crystal	space group	method	result
ThCo5	P6/mmm, no. 191	r2SCAN	Th spin moment magnitude (with SOC) 0.29 Bohr magnetons; net spin magnetisation including spin-orbit coupling 7.08 μB per formula unit
ScTh3P2O3N	P3m1, no. 156	r2SCAN	atomic volume 18.0 Å^3/atom